Simulation summary

DFT-PBEsol run on AlB3P4 (#215) finished: unit cell volume (8 atoms) = 109.5 Å³
r²SCAN+rVV10 run on Cu2Rh2Sb (#166) finished: unit cell volume (hexagonal axes) = 214.3 Å³, number of atoms in the cell = 15
DFT-HSE06 run on CsTe6Th2 (#38) finished: unit cell volume = 693.9 Å³, number of formula units Z = 2
MACE-MPA-0 (machine-learned potential) run on Be3MgO4 (#8) finished: unit cell volume (16 atoms) = 133.7 Å³, volume per atom = 8.356 Å³
PBE+D3(BJ) run on Br7ClTaY (#1) finished: unit cell volume = 321.4 Å³, number of atoms in the cell = 10, volume per atom = 32.14 Å³
DFT-PBEsol run on Cu3Al2NiO6 (C2/m) (remark: doubtful: it relaxed to a cell whose proportions differ from the given one's by over 8%) finished: unit cell volume (24 atoms) = 239.4 Å³
DFT-PBEsol run on Hg3S4Zn (#121) finished: unit cell volume = 378.0 Å³, number of formula units Z = 2
DFT-r2SCAN run on C2SiTa3 (#194) finished: unit cell volume (12 atoms) = 153.5 Å³, volume per atom = 12.79 Å³
DFT-r2SCAN run on In5LiNa (#123) finished: unit cell volume = 170.0 Å³, number of atoms in the cell = 7
DFT-r2SCAN run on Au3Ge4La2Ni (#115) finished: unit cell volume (10 atoms) = 202.0 Å³
DFT-PBEsol run on Ca2Al2S5 (Ima2) finished: unit cell volume = 745.5 Å³, number of atoms in the cell = 36
SevenNet-0 (machine-learned potential) run on AsGaInSb (#6) finished: unit cell volume = 238.8 Å³, number of atoms in the cell = 8
r²SCAN+rVV10 run on AcBr2NaO (#129) finished: unit cell volume (Z = 2) = 249.1 Å³
r²SCAN+rVV10 run on C13H10Br2N2 (C2/c) finished: unit cell volume (Z = 4) = 1186 Å³, volume per atom = 10.98 Å³
DFT-PBEsol run on Ga2TeS (P4/mmm) finished: unit cell volume = 84.94 Å³, number of atoms in the cell = 4
r²SCAN+rVV10 run on RbGd2AlTa2O10 (C2/c) finished: unit cell volume = 837.8 Å³, number of formula units Z = 4